Computed values

Crystal & Space group & Theory & Electric field gradient (EFG) V$_{zz}$ at magnesium nuclei [×10²¹ V/m²] & Quadrupole asymmetry parameter for magnesium & Magnitude of e²qQ/h at the Mg site [MHz] & Highest nuclear quadrupole resonance frequency of magnesium [MHz] & Electric field gradient (EFG) V$_{zz}$ at antimony nuclei [×10²¹ V/m²] & Quadrupole asymmetry parameter for antimony \\
\hline
orthorhombic MgSb & Pbca, orthorhombic & r2SCAN+rVV10 & 0.74 & 0.28 & 3.57 & 1.06 & 41.4 & 0.07 \\